Task: estimate the DFT (r2SCAN) result for Sn$_2$Pd$_4$Ba (space group #140).
Answer: unscreened intraband plasma energy 4.03 eV, minimum unscreened plasma energy over polarizations 3.84 eV, lowest plasmon energy 18.95 eV, −Re(ε)/Im(ε) at a wavelength of 633 nm 0.49, solar absorptivity of the opaque material 41 % and daylight transmission at 10 nm thickness 43 %

Task: estimate the DFT (r2SCAN) result for Zn$_3$AuIr$_2$Y$_3$ (space group #189).
Answer: unscreened intraband plasma energy 3.52 eV, minimum unscreened plasma energy over polarizations 2.84 eV, lowest plasmon energy 12.93 eV, −Re(ε)/Im(ε) at a wavelength of 633 nm 0.42, solar absorptivity of the opaque material 38 % and daylight transmission at 10 nm thickness 28 %

Q: What does DFT (r2SCAN) give for AgPt$_6$W (space group #123)?
A: The unscreened intraband plasma energy is 3.51 eV, the minimum unscreened plasma energy over polarizations is 2.98 eV, the −Re(ε)/Im(ε) at a wavelength of 633 nm is 0.10, the solar absorptivity of the opaque material is 33 %, the daylight transmission at 10 nm thickness is 9 % and the hyperbolic window width is 0.00 eV.

Task: estimate the DFT (r2SCAN) result for W$_2$Sc$_5$C$_7$ (space group #65).
Answer: unscreened intraband plasma energy 2.59 eV, minimum unscreened plasma energy over polarizations 1.35 eV, lowest plasmon energy 14.37 eV, solar absorptivity of the opaque material 55 %, daylight transmission at 10 nm thickness 30 % and hyperbolic window width 0.13 eV

Task: estimate the DFT (r2SCAN) result for PdEu$_2$Si$_3$ (space group #191).
Answer: unscreened intraband plasma energy 2.34 eV, minimum unscreened plasma energy over polarizations 2.18 eV, lowest plasmon energy 14.55 eV, solar absorptivity of the opaque material 55 %, daylight transmission at 10 nm thickness 34 % and hyperbolic window width 0.00 eV

Task: estimate the DFT (r2SCAN) result for Al$_{16}$Pt$_9$Ba$_2$ (space group #71).
Answer: unscreened intraband plasma energy 4.22 eV, minimum unscreened plasma energy over polarizations 2.18 eV, lowest plasmon energy 16.48 eV, −Re(ε)/Im(ε) at a wavelength of 633 nm 0.47, solar absorptivity of the opaque material 39 % and daylight transmission at 10 nm thickness 38 %

Task: estimate the DFT (r2SCAN) result for Ga$_3$Y$_2$Ge$_2$ (space group #12).
Answer: unscreened intraband plasma energy 4.61 eV, minimum unscreened plasma energy over polarizations 4.18 eV, lowest plasmon energy 14.72 eV, −Re(ε)/Im(ε) at a wavelength of 633 nm 0.12, solar absorptivity of the opaque material 36 % and daylight transmission at 10 nm thickness 15 %

Q: What does r2SCAN+rVV10 give for Y$_4$CBi$_2$ (space group #139)?
A: The unscreened intraband plasma energy is 3.03 eV, the minimum unscreened plasma energy over polarizations is 2.70 eV, the lowest plasmon energy is 14.72 eV, the solar absorptivity of the opaque material is 57 %, the daylight transmission at 10 nm thickness is 48 % and the hyperbolic window width is 0.00 eV.